Computed values

zircon GdVO4(110)/cubic PbSe(100) interface / r2SCAN+rVV10 with HSE06 band edges (remark: 4f levels left out) / hole barrier from GdVO4 into PbSe: -4.08 eV
orthorhombic CaSnO3(001)/rhombohedral BaTiO3(11-20) interface / r2SCAN+rVV10 with HSE06 band edges / hole barrier from CaSnO3 into BaTiO3: -0.132 eV / electron barrier from BaTiO3 into CaSnO3: 0.409 eV
P-4m2 AlInAs2(100) [zincblende (110)] on I-42d CdGeAs2(110) / r2SCAN+rVV10 (remark: not checked against measurements) / hole barrier from AlInAs2 into CdGeAs2: -0.21 eV / electron barrier from CdGeAs2 into AlInAs2: 0.80 eV
I-42d AgGaTe2(101) on Pnma Sb2S3(100) / r2SCAN+rVV10 with HSE06 band edges / hole barrier from AgGaTe2 into Sb2S3: 0.796 eV / electron barrier from Sb2S3 into AgGaTe2: 0.0694 eV